DFT results

Calculations on Cu6Au3Ge in P2_1/m with DFT-r2SCAN yield a mean Bader charge (Cu) of 0.22 e, a mean Bader charge (Au) of -0.47 e and a mean Bader charge (Ge) of 0.07 e.
With DFT-r2SCAN, we obtain for Fr2Tl3Sb in C2/c a mean Bader charge (Fr) of 0.70 e, a mean Bader charge (Tl) of -0.19 e and a mean Bader charge (Sb) of -0.81 e.
With r²SCAN+rVV10, we obtain for SnAs2Te4 in Cmcm a mean Bader charge (Sn) of 0.66 e, a mean Bader charge (As) of 0.20 e and a mean Bader charge (Te) of -0.26 e.
With r²SCAN+rVV10, we obtain for Tl2OsBr6 in I4/mmm a mean Bader charge (Tl) of 0.74 e, a mean Bader charge (Os) of 1.13 e and a mean Bader charge (Br) of -0.44 e.
With r²SCAN+rVV10, we obtain for Mg3ZnPo4 in P-43m a mean Bader charge (Mg) of 1.56 e, a mean Bader charge (Zn) of 0.53 e and a mean Bader charge (Po) of -1.30 e.
With DFT-r2SCAN, we obtain for Lu6SeO12 in R-3 a mean Bader charge (Lu) of 2.21 e, a mean Bader charge (Se) of 2.81 e and a mean Bader charge (O) of -1.34 e.
With DFT-r2SCAN, we obtain for Sc4ZrRh5 in P4/mmm a mean Bader charge (Sc) of 1.58 e, a mean Bader charge (Zr) of 1.61 e and a mean Bader charge (Rh) of -1.58 e.
Calculations on Ba3IrIn3 in C2/m with DFT-r2SCAN yield a mean Bader charge (Ba) of 1.13 e, a mean Bader charge (Ir) of -1.50 e and a mean Bader charge (In) of -0.63 e.
With DFT-r2SCAN, we obtain for MnCoNiSi in F-43m a mean Bader charge (Mn) of 0.68 e, a mean Bader charge (Co) of -0.26 e, a mean Bader charge (Ni) of -0.44 e and a mean Bader charge (Si) of 0.01 e.
With DFT-r2SCAN, we obtain for Hf2Ni2InSb in I-42d a mean Bader charge (Hf) of 1.59 e, a mean Bader charge (Ni) of -1.16 e, a mean Bader charge (In) of -0.30 e and a mean Bader charge (Sb) of -0.56 e.
Calculations on AgNi(SO4)2 in P-1 with r²SCAN+U yield a mean Bader charge (Ag) of 1.07 e, a mean Bader charge (Ni) of 1.50 e, a mean Bader charge (S) of 4.08 e and a mean Bader charge (O) of -1.34 e.
With r²SCAN+rVV10, we obtain for thallium monosulfide in R-3m a mean Bader charge (Tl) of 0.81 e and a mean Bader charge (S) of -0.81 e.
With DFT-r2SCAN, we obtain for Y4P3Se in I4/mmm a mean Bader charge (Y) of 1.83 e, a mean Bader charge (P) of -1.94 e and a mean Bader charge (Se) of -1.50 e.
With DFT-r2SCAN, we obtain for PrIr2Ge2 in P4/nmm a mean Bader charge (Pr) of 1.68 e, a mean Bader charge (Ir) of -1.12 e and a mean Bader charge (Ge) of 0.28 e.
Calculations on YCo6Sn6 in P6/mmm with DFT-r2SCAN yield a mean Bader charge (Y) of 1.55 e, a mean Bader charge (Co) of -0.20 e and a mean Bader charge (Sn) of -0.06 e.
With r²SCAN+U+rVV10, we obtain for Tl2PbMnCl6 in P-1 a mean Bader charge (Tl) of 0.78 e, a mean Bader charge (Pb) of 1.33 e, a mean Bader charge (Mn) of 1.47 e and a mean Bader charge (Cl) of -0.73 e.